{"compound": "Ba3Sr3InGa2", "space_group": "P-62m", "method": "r²SCAN", "electrons per atom (filled shells, Ba 5p)": 6.0, "band centre from the Fermi level (filled shells, Ba 5p) [eV]": -14.22, "electrons per atom (filled shells, In 5s)": 1.6, "band centre from the Fermi level (filled shells, In 5s) [eV]": -4.94, "electrons per atom (filled shells, In 5p)": 3.7, "band centre from the Fermi level (filled shells, In 5p) [eV]": -0.79}
{"compound": "K4Y3ScO8", "space_group": "R-3m", "method": "r²SCAN", "electrons per atom (filled shells, K 3p)": 6.0, "band centre from the valence band top (filled shells, K 3p) [eV]": -12.23, "electrons per atom (filled shells, Y 4d)": 1.2, "band centre from the valence band top (filled shells, Y 4d) [eV]": -1.67, "electrons per atom (filled shells, Sc 3d)": 1.2, "band centre from the valence band top (filled shells, Sc 3d) [eV]": -1.55}
{"compound": "K3BiF6", "space_group": "P21/c", "method": "r²SCAN", "electrons per atom (filled shells, F 2p)": 5.7, "band centre from the valence band top (filled shells, F 2p) [eV]": -2.45}
{"compound": "Fe3B7O13F", "space_group": "R3c", "method": "r²SCAN+U", "electrons per atom (filled shells, F 2p)": 5.7, "band centre from the valence band top (filled shells, F 2p) [eV]": -5.44}
{"compound": "Cs2KBO3", "space_group": "C2", "method": "r²SCAN", "electrons per atom (filled shells, O 2p)": 5.1, "band centre from the valence band top (filled shells, O 2p) [eV]": -2.04}
{"compound": "Y4NiTeSe2", "space_group": "P2/m", "method": "r²SCAN+rVV10", "electrons per atom (filled shells, Te 5p)": 4.5, "band centre from the Fermi level (filled shells, Te 5p) [eV]": -4.25, "electrons per atom (filled shells, Se 4p)": 4.7, "band centre from the Fermi level (filled shells, Se 4p) [eV]": -4.47}
{"compound": "NaMo2O2(PO4)(P2O7)", "space_group": "P2_1/c", "method": "r²SCAN+U", "electrons per atom (filled shells, Mo 4d)": 3.5, "band centre from the valence band top (filled shells, Mo 4d) [eV]": -4.74, "electrons per atom (filled shells, P 3p)": 1.1, "band centre from the valence band top (filled shells, P 3p) [eV]": -6.47, "electrons per atom (filled shells, O 2p)": 4.9, "band centre from the valence band top (filled shells, O 2p) [eV]": -4.13}
{"compound": "Au5Zn6Ga", "space_group": "Cmmm", "method": "r²SCAN", "electrons per atom (filled shells, Ga 4p)": 3.1, "band centre from the Fermi level (filled shells, Ga 4p) [eV]": -4.25}
{"compound": "BaAg2In2", "space_group": "I4/mmm", "method": "r²SCAN", "electrons per atom (filled shells, In 5p)": 2.6, "band centre from the Fermi level (filled shells, In 5p) [eV]": -2.16}
{"compound": "Co2TiGe", "space_group": "P6_3/mmc", "method": "r²SCAN", "electrons per atom (filled shells, Co 3d)": 7.9, "band centre from the Fermi level (filled shells, Co 3d) [eV]": -2.36, "electrons per atom (filled shells, Ti 3d)": 2.9, "band centre from the Fermi level (filled shells, Ti 3d) [eV]": -2.02, "electrons per atom (filled shells, Ge 4s)": 1.4, "band centre from the Fermi level (filled shells, Ge 4s) [eV]": -9.66}
{"compound": "CoGe", "space_group": "Pnma", "method": "r²SCAN", "electrons per atom (filled shells, Co 3d)": 7.9, "band centre from the valence band top (filled shells, Co 3d) [eV]": -2.20, "electrons per atom (filled shells, Ge 4s)": 1.5, "band centre from the valence band top (filled shells, Ge 4s) [eV]": -9.13, "electrons per atom (filled shells, Ge 4p)": 2.9, "band centre from the valence band top (filled shells, Ge 4p) [eV]": -4.02}
{"compound": "La2Rh4GaP3", "space_group": "P-4m2", "method": "r²SCAN", "electrons per atom (filled shells, Ga 4s)": 1.1, "band centre from the Fermi level (filled shells, Ga 4s) [eV]": -7.05, "electrons per atom (filled shells, Ga 4p)": 2.0, "electrons per atom (filled shells, P 3p)": 3.5, "band centre from the Fermi level (filled shells, P 3p) [eV]": -4.52}
{"compound": "Ba2Pt4Ga3Al", "space_group": "P-4m2", "method": "r²SCAN", "electrons per atom (filled shells, Ba 5p)": 5.9, "band centre from the Fermi level (filled shells, Ba 5p) [eV]": -13.30, "electrons per atom (filled shells, Pt 5d)": 9.1, "band centre from the Fermi level (filled shells, Pt 5d) [eV]": -3.42, "electrons per atom (filled shells, Ga 4s)": 1.4, "band centre from the Fermi level (filled shells, Ga 4s) [eV]": -6.53}
{"compound": "FeVO4", "space_group": "Pnc2", "method": "r²SCAN+U", "electrons per atom (filled shells, Fe 3d)": 5.6, "band centre from the valence band top (filled shells, Fe 3d) [eV]": -5.70, "electrons per atom (filled shells, V 3d)": 2.8, "band centre from the valence band top (filled shells, V 3d) [eV]": -3.73, "electrons per atom (filled shells, O 2p)": 4.9, "band centre from the valence band top (filled shells, O 2p) [eV]": -2.83}
{"compound": "Ca2NiRhZn", "space_group": "Imm2", "method": "r²SCAN", "electrons per atom (filled shells, Ni 3d)": 9.1, "band centre from the Fermi level (filled shells, Ni 3d) [eV]": -1.37, "electrons per atom (filled shells, Rh 4d)": 8.9, "band centre from the Fermi level (filled shells, Rh 4d) [eV]": -2.02, "electrons per atom (filled shells, Zn 3d)": 10, "band centre from the Fermi level (filled shells, Zn 3d) [eV]": -7.14}
{"compound": "Fe2Ti3P6O24Te", "space_group": "P1", "method": "r²SCAN+U", "electrons per atom (filled shells, Fe 3d)": 6.1, "band centre from the valence band top (filled shells, Fe 3d) [eV]": -4.75, "electrons per atom (filled shells, Ti 3d)": 2.0, "band centre from the valence band top (filled shells, Ti 3d) [eV]": -4.63, "electrons per atom (filled shells, P 3p)": 1.0, "band centre from the valence band top (filled shells, P 3p) [eV]": -7.68}
{"compound": "LaYMg2", "space_group": "P4/mmm", "method": "r²SCAN", "electrons per atom (filled shells, La 5d)": 2.8, "band centre from the Fermi level (filled shells, La 5d) [eV]": -1.08, "electrons per atom (filled shells, La 4f)": 0.1, "band centre from the Fermi level (filled shells, La 4f) [eV]": -0.61, "electrons per atom (filled shells, Y 4d)": 2.5, "band centre from the Fermi level (filled shells, Y 4d) [eV]": -1.05}
{"compound": "CuSnSb2", "space_group": "I-42d", "method": "r²SCAN+rVV10", "electrons per atom (filled shells, Cu 3d)": 9.7, "band centre from the Fermi level (filled shells, Cu 3d) [eV]": -3.02, "electrons per atom (filled shells, Sn 5s)": 1.4, "band centre from the Fermi level (filled shells, Sn 5s) [eV]": -7.59, "electrons per atom (filled shells, Sn 5p)": 2.4, "electrons per atom (filled shells, Sb 5s)": 1.7}
{"compound": "K3Ce2HgS6", "space_group": "C2/m", "method": "r²SCAN+rVV10", "electrons per atom (filled shells, K 3p)": 6.0, "band centre from the Fermi level (filled shells, K 3p) [eV]": -13.82, "electrons per atom (filled shells, Ce 5d)": 2.0, "electrons per atom (filled shells, Ce 4f)": 1.1, "band centre from the Fermi level (filled shells, Ce 4f) [eV]": -0.89, "electrons per atom (filled shells, Hg 5d)": 9.9}
{"compound": "ScRuRhGa", "space_group": "F-43m", "method": "r²SCAN", "electrons per atom (filled shells, Ga 4s)": 1.1, "band centre from the Fermi level (filled shells, Ga 4s) [eV]": -6.88, "electrons per atom (filled shells, Ga 4p)": 2.2, "band centre from the Fermi level (filled shells, Ga 4p) [eV]": -3.15}
{"compound": "MgRhIn3", "space_group": "Cmcm", "method": "r²SCAN", "electrons per atom (filled shells, Rh 4d)": 8.6, "band centre from the Fermi level (filled shells, Rh 4d) [eV]": -2.30, "electrons per atom (filled shells, In 5s)": 1.2, "band centre from the Fermi level (filled shells, In 5s) [eV]": -5.40, "electrons per atom (filled shells, In 5p)": 2.1, "band centre from the Fermi level (filled shells, In 5p) [eV]": -3.38}
{"compound": "Cu12Ga3Al", "space_group": "P4/mmm", "method": "r²SCAN", "electrons per atom (filled shells, Al 3p)": 2.7, "band centre from the Fermi level (filled shells, Al 3p) [eV]": -4.16}
{"compound": "C8H8Ag2N6O7S", "space_group": "Cc", "method": "r²SCAN+rVV10", "electrons per atom (filled shells, N 2p)": 2.8, "band centre from the valence band top (filled shells, N 2p) [eV]": -5.86, "electrons per atom (filled shells, H 1s)": 0.6, "band centre from the valence band top (filled shells, H 1s) [eV]": -6.70, "electrons per atom (filled shells, S 3p)": 3.8, "band centre from the valence band top (filled shells, S 3p) [eV]": -3.53}
{"compound": "TaWAl6", "space_group": "P4/mmm", "method": "r²SCAN", "electrons per atom (filled shells, Ta 5d)": 4.5, "band centre from the Fermi level (filled shells, Ta 5d) [eV]": -2.86, "electrons per atom (filled shells, W 5d)": 5.5, "band centre from the Fermi level (filled shells, W 5d) [eV]": -3.04, "electrons per atom (filled shells, Al 3p)": 2.1, "band centre from the Fermi level (filled shells, Al 3p) [eV]": -4.80}
{"compound": "LuOs2Al10", "space_group": "Cmcm", "method": "r²SCAN", "electrons per atom (filled shells, Lu 5d)": 2.3, "band centre from the Fermi level (filled shells, Lu 5d) [eV]": -2.72, "electrons per atom (filled shells, Lu 4f)": 14, "band centre from the Fermi level (filled shells, Lu 4f) [eV]": -5.15, "electrons per atom (filled shells, Os 5d)": 7.4, "band centre from the Fermi level (filled shells, Os 5d) [eV]": -2.99}
{"compound": "KCr2Cl6", "space_group": "P-31m", "method": "r²SCAN+U+rVV10", "electrons per atom (filled shells, K 3p)": 6.0, "band centre from the valence band top (filled shells, K 3p) [eV]": -13.73, "electrons per atom (filled shells, Cr 3d)": 4.5, "band centre from the valence band top (filled shells, Cr 3d) [eV]": -3.41, "electrons per atom (filled shells, Cl 3p)": 5.5, "band centre from the valence band top (filled shells, Cl 3p) [eV]": -4.22}
{"compound": "RbSrCdCl5", "space_group": "C2/c", "method": "r²SCAN+rVV10", "electrons per atom (filled shells, Rb 4p)": 6.0, "band centre from the valence band top (filled shells, Rb 4p) [eV]": -8.24, "electrons per atom (filled shells, Cd 4d)": 10, "band centre from the valence band top (filled shells, Cd 4d) [eV]": -6.34, "electrons per atom (filled shells, Cl 3p)": 5.8, "band centre from the valence band top (filled shells, Cl 3p) [eV]": -0.88}
{"compound": "K3Na2TlF9", "space_group": "P-3m1", "method": "r²SCAN", "electrons per atom (filled shells, F 2p)": 5.7, "band centre from the Fermi level (filled shells, F 2p) [eV]": -1.11}
{"compound": "C8H10CuN6S2", "space_group": "P-1", "method": "r²SCAN+rVV10", "electrons per atom (filled shells, Cu 3d)": 9.2, "band centre from the valence band top (filled shells, Cu 3d) [eV]": -2.47, "electrons per atom (filled shells, C 2p)": 2.5, "band centre from the valence band top (filled shells, C 2p) [eV]": -5.10, "electrons per atom (filled shells, N 2p)": 3.7, "band centre from the valence band top (filled shells, N 2p) [eV]": -4.87}
{"compound": "In5GaS6", "space_group": "P2_1/m", "method": "r²SCAN", "electrons per atom (filled shells, S 3p)": 4.6, "band centre from the valence band top (filled shells, S 3p) [eV]": -2.94}
{"compound": "Rb3TlTh2S6", "space_group": "C2/m", "method": "r²SCAN+rVV10", "electrons per atom (filled shells, Th 5f)": 0.6, "band centre from the valence band top (filled shells, Th 5f) [eV]": -1.72, "electrons per atom (filled shells, S 3p)": 4.8, "band centre from the valence band top (filled shells, S 3p) [eV]": -2.05}
{"compound": "Sc6PdZn3", "space_group": "P21/m", "method": "r²SCAN", "electrons per atom (filled shells, Sc 3d)": 2.0, "band centre from the Fermi level (filled shells, Sc 3d) [eV]": -1.47, "electrons per atom (filled shells, Pd 4d)": 9.2, "band centre from the Fermi level (filled shells, Pd 4d) [eV]": -3.81, "electrons per atom (filled shells, Zn 3d)": 9.9, "band centre from the Fermi level (filled shells, Zn 3d) [eV]": -7.18}